r2SCAN+U run on manganese metastannate in R3c, rhombohedral finished: largest altermagnetic splitting = 0.17 eV, mean altermagnetic splitting = 0.037 eV, lead of the best altermagnetic order over the best other = 4.5 meV per magnetic atom
r2SCAN+U run on CoPd2F6 in P4_2/mnm, tetragonal finished: largest altermagnetic splitting = 0.21 eV, mean altermagnetic splitting = 0.038 eV, lead of the best altermagnetic order over the best other = 8.7 meV per magnetic atom